Simulation summary

| crystal | symmetry | system | method | remark | result |
|---|---|---|---|---|---|
| alpha-copper molybdate | - | temperature: 300 | Boltzmann equation in PET-OMat, on a structure that the potential relaxed and DFT didn't | without scattering by spins | mean lattice thermal conductivity at 300 K by the Boltzmann equation in a learned potential 1.07 W/(m K); lattice thermal conductivity in its best direction at 300 K by the Boltzmann equation in a learned potential 1.46 W/(m K); lattice thermal conductivity in its worst direction at 300 K by the Boltzmann equation in a learned potential 0.64 W/(m K); ratio of the best direction's lattice thermal conductivity to the worst's at 300 K by the Boltzmann equation in a learned potential 2.28; mean lattice thermal conductivity with one isotope of each element at 300 K by the Boltzmann equation in a learned potential 1.07 W/(m K); lattice thermal conductivity along a at 300 K by the Boltzmann equation in a learned potential 1.38 W/(m K) |
| orthorhombic Al1 S5 Sr2 Y1 (1 0 0) surface | #36 | terminated by Al1 S5 Sr2 Y1 over Al1 S5 Sr2 Y1, from the bulk band edges | r2SCAN meta-GGA | - | surface electron affinity 2.85 eV |
| hexagonal Ir3 Ni2 Sr1 | #191 | - | r2SCAN meta-GGA | - | theoretical band gap with spin-orbit coupling 0.00 eV |
| rhombohedral Hf6 Zn7 | #166 | - | r2SCAN meta-GGA | - | elastic constant (C11) 215 GPa; elastic constant (C12) 79.0 GPa; elastic constant (C13) 66.3 GPa; elastic constant (C33) 211 GPa; elastic constant (C44) 67.5 GPa; elastic constant (C14) 3.7 GPa |
| trigonal Fr6 S1 Se1 Te2 | #143 | - | r2SCAN meta-GGA | - | density 5.606 g/cm³; mean distance to the nearest neighbour 3.433 Å; lattice constant a 9.793 Å; lattice constant c 6.080 Å; mean distance from Se to its nearest neighbour 2.273 Å; mean distance from S to its nearest neighbour 2.273 Å |
| hexagonal La1 Pt1 Sn1 | #189 | - | r2SCAN meta-GGA | - | mean Bader charge (La) 1.52 e; mean Bader charge (Pt) -1.52 e; mean Bader charge (Sn) 0.00 e |
| monoclinic germanium arsenide | - | valence-band holes | HSE06 with spin–orbit coupling | - | Seebeck coefficient at 300 K (doping 1e+18 per cm³) 472 μV/K; Seebeck coefficient at 300 K (doping 1e+19 per cm³) 277 μV/K; Seebeck coefficient at 300 K (doping 1e+20 per cm³) 107 μV/K; Seebeck coefficient at 300 K (doping 1e+21 per cm³) 22 μV/K |
| triclinic C13H21Cl2FN2Pd | #2 | - | r2SCAN+rVV10 | - | field gradient Vzz (F) 7.57 ×10²¹ V/m²; field gradient's asymmetry (F) 0.13 |
| film of Lu2Ti2O7(110) on monoclinic HfO2(10-1) | - | - | r2SCAN+rVV10 with HSE06 band edges | - | valence offset (film less substrate) -0.810 eV; conduction offset (film less substrate) -2.20 eV |
| monoclinic Al4 As1 In2 P3 Sb2 | #5 | - | HSE06 hybrid DFT | - | formation energy -0.42 eV/atom |
| Ca4Pd2Pt | R-3m | - | r2SCAN meta-GGA | - | states at the Fermi level 0.49 per eV per atom |
| tetragonal Ni1 Os1 Sb2 Ti2 | #122 | - | r2SCAN meta-GGA | - | theoretical band gap 0.51 eV |
| tetragonal La5 Sb1 Si2 | #140 | - | r2SCAN meta-GGA | - | mean Bader charge (La) 1.05 e; mean Bader charge (Si) -1.68 e; mean Bader charge (Sb) -1.89 e |
| ErSi/Si(111) Schottky contact, with segregated H | - | - | r2SCAN with HSE06 band edges | this method failed its lab check; 4f levels left out | electron barrier 0.46 eV; hole barrier 0.66 eV |
| trigonal Ca1 Cs3 Cu2 F9 | #164 | - | HSE06 hybrid DFT | - | theoretical band gap 3.42 eV |
| ThGeO4 | I41/a | at 300 K | r2SCAN meta-GGA | - | frequency below which heat is carried (50%) 54 cm-1; frequency below which heat is carried (90%) 232 cm-1 |
| orthorhombic Fe1 Rb1 S3 Zr1 | #63 | - | r2SCAN meta-GGA | - | spin polarisation of current -100 % |
| rhombohedral Ce1 Na3 Se8 U3 | #166 | - | r2SCAN+rVV10 | - | states at Fermi level with spin-orbit coupling 0.45 per eV per atom |
| orthorhombic Ba3 Bi2 Ge2 | #71 | - | r2SCAN+rVV10 | - | interband ε2 (0.5 eV) 18; interband ε2 (0.75 eV) 22; interband ε2 (1 eV) 18; interband ε2 (1.25 eV) 14; interband ε2 (1.5 eV) 12; interband ε2 (2 eV) 7.8 |
| orthorhombic As1 Ga1 Mg2 N4 (0 1 0) surface | #31 | - | r2SCAN meta-GGA | - | surface ionization energy 4.73 eV |
| monoclinic Ce2 Cs3 S6 Zr1 | #12 | - | r2SCAN+rVV10 | - | field gradient Vzz (Zr) 0.60 ×10²¹ V/m²; field gradient's asymmetry (Zr) 0.82; quadrupole coupling size (Zr) 2.57 MHz; highest NQR line (Zr) 0.701 MHz |
| orthorhombic Mg3 S2 Se1 (1 0 0) surface | #71 | film thickness 5.6 Å | HSE06 hybrid DFT | - | theoretical smallest direct gap 1.452 eV |
| FeSi-type OsSi | P213 | holes | HSE06 with spin–orbit coupling | - | Seebeck coefficient at 600 K (doping 1e+18 per cm³) 612 μV/K; Seebeck coefficient at 600 K (doping 1e+19 per cm³) 458 μV/K; Seebeck coefficient at 600 K (doping 1e+20 per cm³) 265 μV/K; Seebeck coefficient at 600 K (doping 1e+21 per cm³) 98 μV/K |
| orthorhombic La3 Sb4 Sr1 | #65 | - | r2SCAN+rVV10 | - | theoretical band gap 0.00 eV |